{"compound": "GaMo3Te3", "space_group": "P6_3/m, no. 176", "method": "r²SCAN+rVV10", "cell volume (Z = 2) [Å³]": 336.8, "volume per atom [Å³]": 24.06}
{"compound": "CaIr2SiAs", "space_group": "P4/nmm, no. 129", "method": "DFT (r2SCAN)", "unit-cell volume [Å³]": 173.8, "number of atoms in the cell": 10}
{"compound": "α-quartz silica", "space_group": "P3_121, no. 152", "method": "SevenNet-0 (machine-learned potential)", "volume of the unit cell [Å³]": 120.4, "number of atoms in the cell": 9}
{"compound": "TiMo3B8", "space_group": "P2_1/m, no. 11", "method": "DFT (r2SCAN)", "unit cell volume [Å³]": 212.4, "number of formula units Z": 2}
{"compound": "CuAlCr4S8", "space_group": "F-43m, no. 216", "method": "CHGNet 0.3.0 (machine-learned potential)", "conventional cell volume (56 atoms) [Å³]": 985.9, "volume per atom [Å³]": 17.61}
{"compound": "tungsten diphosphide", "space_group": "Cmc2_1, no. 36", "method": "r²SCANh", "volume of the unit cell (12 atoms) [Å³]": 175.9, "volume per atom [Å³]": 14.66}
{"compound": "V5W4Zn", "space_group": "P4/mmm, no. 123", "method": "DFT (r2SCAN)", "unit cell volume (10 atoms) [Å³]": 143.2}
{"compound": "Mg2MnO4", "space_group": "P4122", "method": "DFT (r2SCAN)", "unit cell volume (28 atoms) [Å³]": 285.9}
{"compound": "CaLaLuO4", "space_group": "Pnma, no. 62", "method": "PBE0", "unit cell volume (28 atoms) [Å³]": 401.8}
{"compound": "NaNdO2", "space_group": "I41/amd", "method": "DFT (r2SCAN)", "cell volume V (Z = 4) [Å³]": 246.4}
{"compound": "LaSc2O4", "space_group": "Cmcm", "method": "DFT-PBE", "unit cell volume (28 atoms) [Å³]": 361.8}
{"compound": "ScAgOS", "space_group": "I-4m2", "method": "DFT-PBE", "cell volume (16 atoms) [Å³]": 263.0}
{"compound": "LuBiO4", "space_group": "P2/c, no. 13", "method": "DFT (r2SCAN)", "cell volume V (Z = 2) [Å³]": 152.4, "volume per atom [Å³]": 12.70}
{"compound": "Hf5TiS6", "space_group": "P-62m", "method": "DFT (r2SCAN)", "conventional cell volume [Å³]": 201.5, "number of atoms in the cell": 12, "volume per atom [Å³]": 16.79}
{"compound": "Zn2TiGeO6", "space_group": "R3, no. 146", "method": "MACE-MPA-0 (machine-learned potential)", "unit cell volume (hexagonal axes) [Å³]": 316.0, "number of formula units Z": 3}
{"compound": "NbPtS2Se2", "space_group": "P3m1, no. 156", "method": "r²SCAN+D3(BJ)", "volume of the conventional unit cell [Å³]": 123.5, "number of atoms in the cell": 6}